First-principles data

compound & space group & theory & result \\
\hline
orthorhombic Na2CoS2 & Ibam, orthorhombic & r2SCAN & root-mean-square displacement of Na along one axis at 0 K 0.075 Å; root-mean-square displacement of Co along one axis at 0 K 0.049 Å; root-mean-square displacement of S along one axis at 0 K 0.058 Å \\
tetragonal LaMgSn2 & I-42m, tetragonal & r2SCAN & root-mean-square displacement of La along one axis at 0 K 0.037 Å; root-mean-square displacement of Mg along one axis at 0 K 0.071 Å; root-mean-square displacement of Sn along one axis at 0 K 0.041 Å \\
α-SrGeO3 & - & r2SCAN & root-mean-square displacement of Sr along one axis at 0 K 0.041 Å; root-mean-square displacement of Ge along one axis at 0 K 0.037 Å; root-mean-square displacement of O along one axis at 0 K 0.062 Å \\
orthorhombic ZnCoSnO4 & Imma, orthorhombic & r2SCAN+U & root-mean-square displacement of Zn along one axis at 0 K 0.041 Å; root-mean-square displacement of Co along one axis at 0 K 0.040 Å; root-mean-square displacement of Sn along one axis at 0 K 0.030 Å; root-mean-square displacement of O along one axis at 0 K 0.052 Å \\
orthorhombic AlVO4 & Cmcm, orthorhombic & r2SCAN & root-mean-square displacement of Al along one axis at 0 K 0.044 Å; root-mean-square displacement of V along one axis at 0 K 0.035 Å; root-mean-square displacement of O along one axis at 0 K 0.054 Å \\
double perovskite K2NaAlH6 & - & r2SCAN & root-mean-square displacement of K along one axis at 0 K 0.062 Å; root-mean-square displacement of Na along one axis at 0 K 0.068 Å; root-mean-square displacement of Al along one axis at 0 K 0.055 Å; root-mean-square displacement of H along one axis at 0 K 0.149 Å \\
AgCuSe & Cmcm & r2SCAN & root-mean-square displacement of Ag along one axis at 0 K 0.061 Å; root-mean-square displacement of Cu along one axis at 0 K 0.057 Å; root-mean-square displacement of Se along one axis at 0 K 0.047 Å \\
B13C2 & R-3m & r2SCAN & root-mean-square displacement of B along one axis at 0 K 0.052 Å; root-mean-square displacement of C along one axis at 0 K 0.047 Å \\